First-principles data

Within r2SCAN, the MgSi2B12 (100) surface in Pnma (Mg termination above 2 Si) is found to have a surface energy σ of 2.16 J/m2.
Ta(110) on NaTaO3(001) (orthorhombic perovskite structure) was studied in r²SCAN+rVV10 (remark: this method failed a lab check: a work of adhesion's change between two substrates), where its reversible work per unit area to separate the interface into two free surfaces equals 2.08 J/m2, its adhesion work (no more than twice the surface energy of the metal) equals 2.08 J/m2 and its contact angle θ equals 106 deg.